Simulation summary

r²SCAN gives Tm6Zn23 (Fm-3m) a highest phonon frequency of 240 cm-1, a mean phonon frequency of 133 cm-1, a Debye temperature of the mean phonon frequency of 254 K, a widest phonon gap of 0 cm-1, a zero point energy of 24.7 meV/atom and an isochoric specific heat at 298 K of 0.277 J/(g K). r²SCAN predicts that ZnMnGa4S8 (C2) (remark: without LO-TO splitting) has a highest zone-center phonon of 371 cm⁻¹.